Within r2SCAN meta-GGA, the (110) surface plane of Au-Ga compound AuGa [Pnma] (7.8-Å-thick slab) is found to have a surface energy of 0.84 J/m2.

The (151) surface plane of B6AsP5 [C222] was studied in r2SCAN meta-GGA (remark: may be polar), where its surface energy equals 2.35 J/m2.

The (01-15) surface plane of corundum-type rhodium(III) oxide was studied in r2SCAN meta-GGA, where its surface energy equals 1.99 J/m2.

The (001) surface plane of dimorphite (tetraarsenic trisulfide) was studied in r²SCAN+rVV10, where its surface energy equals 0.19 J/m2.

Within r²SCAN+rVV10, the (102) surface plane of Sr-Cd-Bi compound SrCdBi2 [I4/mmm] is found to have a surface energy of 0.64 J/m2.

The (10-17) surface plane of hafnium tantalum carbide (Hf2Ta2C3) [R-3m] was studied in r2SCAN meta-GGA, where its surface energy equals 2.13 J/m2.

The (112) surface plane of stannite-type silver zinc tin sulfide was studied in r²SCAN+rVV10, where its surface energy equals 0.64 J/m2.

The (10-14) surface plane of Mg-Ir-Cu compound Mg2IrCu3 [R-3m] was studied in r2SCAN meta-GGA, where its surface energy equals 1.61 J/m2.

The (201) surface plane of ordered ScTe0.75Se0.25 [Cmmm] (Sc-terminated, with Sc2Te3Se beneath) was studied in r2SCAN meta-GGA, where its surface energy equals 0.44 J/m2.

Within r2SCAN meta-GGA, the (10-11) surface of NdPt2B [P6222] (ending in half a plane of Nd over NdPt) is found to have a surface energy of 1.62 J/m2.

The (100) surface plane of ZnSeF [C2] (17.0-Å-thick slab) was studied in DFT-LDA (remark: doubtful: it includes the strain energy of another functional's geometry), where its surface energy equals 0.38 J/m2.

The (013) surface of Nd2Au5Zn5 [Pmmm] was studied in r2SCAN meta-GGA, where its surface energy equals 1.07 J/m2.

The (20-21) surface plane of ordered Hf0.5Zr0.5N [P63/mmc] was studied in r2SCAN meta-GGA, where its surface energy equals 2.26 J/m2.

The (11-22) surface plane of rubidium telluride [P63/mmc] was studied in r2SCAN meta-GGA (remark: perhaps lowered by a distortion), where its surface energy equals 0.22 J/m2.

Within r2SCAN meta-GGA, the (021) surface of ThC [Cmcm] is found to have a surface energy of 1.23 J/m2.

The (211) surface of Th2Ag [I4/mcm] (ending in Ag over Th) was studied in r2SCAN meta-GGA, where its surface energy equals 1.13 J/m2.

Within r2SCAN meta-GGA, the (110) surface of Gd2Re3B6 [C2/c] (ending in GdB over ReB) is found to have a surface energy of 2.47 J/m2.

The (110) surface plane of copper indium iodide (CuInI4) [I-4] was studied in r²SCAN+rVV10, where its surface energy equals 0.36 J/m2.

The (110) surface plane of barium tungsten nitride (BaW4N5) [P4/mmm] was studied in r²SCAN+rVV10, where its surface energy equals 1.64 J/m2.

The (12-32) surface of CaBi3O6 [R-3] (ending in Bi over Bi and O) was studied in r2SCAN meta-GGA, where its surface energy equals 0.43 J/m2.

Within r2SCAN meta-GGA, the (101) surface plane of Sc-Pt-In compound ScPt2In2 [Pmmn] is found to have a surface energy of 1.08 J/m2.

The (11-20) surface plane of Th2SiC [P63/mmc] was studied in r2SCAN meta-GGA, where its surface energy equals 0.40 J/m2.

Within r2SCAN meta-GGA, the (301) surface plane of calcium tin germanide (Ca2SnGe2) [P4/mbm] is found to have a surface energy of 0.70 J/m2.

Within r2SCAN meta-GGA, the (111) surface of Fe3Co [P4/mmm] is found to have a surface energy of 2.65 J/m2.

The (103) surface of ThMn2B2 [I4/mmm] was studied in r2SCAN meta-GGA, where its surface energy equals 1.69 J/m2.

The (110) surface of Te3Se [C2/m] was studied in r²SCAN+rVV10, where its surface energy equals 0.20 J/m2.

Within r2SCAN meta-GGA, the (001) surface plane of zirconium molybdenum carbide (Zr4MoC5) [I4/m] is found to have a surface energy of 1.41 J/m2.

The (01-13) surface plane of Sr2KNClF [P3m1] was studied in r2SCAN meta-GGA, where its surface energy equals 0.44 J/m2.

The (110) surface of Hf5Pd3 [P4/mmm] (6.9 Å film) was studied in HSE06 hybrid DFT (remark: doubtful: it includes the strain energy of another functional's geometry), where its surface energy equals 1.86 J/m2.

Within r2SCAN meta-GGA, the (20-1) surface plane of ZnNi2O5 [C2/m] (O-terminated, with Ni beneath) is found to have a surface energy of 0.48 J/m2.

The (100) surface plane of disilicon carbide [I-4m2] (6.5-Å-thick slab) was studied in non-SCC DFTB (tight binding), where its surface energy equals 1.62 J/m2.

The (100) surface of TiPd3 [I4/mmm] (9.7 Å film) was studied in HSE06 hybrid DFT (remark: doubtful: it includes the strain energy of another functional's geometry), where its surface energy equals 1.88 J/m2.